formula; symmetry; method; result
CuSnO2; P4mm; rev-vdW-DF2; "volume of the unit cell 62.09 Å³; number of atoms in the cell 4"
Cs3AcF6; P21/c; r2SCAN; volume of the unit cell (Z = 2) 526.8 Å³
T′-Pr2CuO4; -; r2SCAN; "volume of the unit cell 196.4 Å³; number of atoms in the cell 14"
alpha-BeO; -; rSCAN; volume of the unit cell (4 atoms) 27.30 Å³
rocksalt CaSe; Fm-3m; LDA; "volume of the unit cell 195.4 Å³; number of formula units Z 4"
InGa3P3Sb; Cm; r2SCAN; "volume of the unit cell 377.7 Å³; number of formula units Z 2"
ottemannite Sn2S3; Pnma; MS2; volume of the unit cell (Z = 4) 484.2 Å³
cinnabar-type HgTe; -; HSE06+D3; volume of the unit cell (6 atoms) 175.4 Å³